MEAM (force field) gives Ni$_3$Fe$_2$Mn (space group P2/m) a unit cell volume of 69.39 Å³, a number of atoms in the cell of 6 and a volume per atom of 11.57 Å³.
r2SCAN meta-GGA gives BaSrCu2Ge2 (space group P-3m1) a conventional cell volume of 147.7 Å³ and a number of formula units Z of 1.
EAM (force field) predicts that FePd2Pt (space group Pmmm) has a cell volume of 55.36 Å³ and a number of atoms in the cell of 4.
r2SCAN+U predicts that Cu2Ni2Mo3O12 (space group Pnma) has a unit cell volume of 941.6 Å³, a number of formula units Z of 4 and a volume per atom of 12.39 Å³.
r2SCAN+rVV10 gives vacancy-ordered double perovskite cesium titanium bromide a unit cell volume of 1197 Å³ and a number of atoms in the cell of 36.
MACE-MPA-0 (machine-learned potential) predicts that Ge$_3$SiO$_8$ (space group Immm) has a unit cell volume of 222.8 Å³, a number of formula units Z of 2 and a volume per atom of 9.284 Å³.
HSE06 hybrid DFT predicts that LuO$_3$ (space group Cmcm) has a volume of the unit cell (16 atoms) of 185.9 Å³ and a volume per atom of 11.62 Å³.
DFT (PBEsol) predicts that GeSi$_5$ (space group Imm2) has a volume of the unit cell of 245.4 Å³, a number of formula units Z of 2 and a volume per atom of 20.45 Å³.